Simulation summary

HSE06 gives monoclinic scandium oxyfluoride a theoretical lowest direct bandgap of 6.54 eV and a theoretical band gap with SOC of 6.40 eV.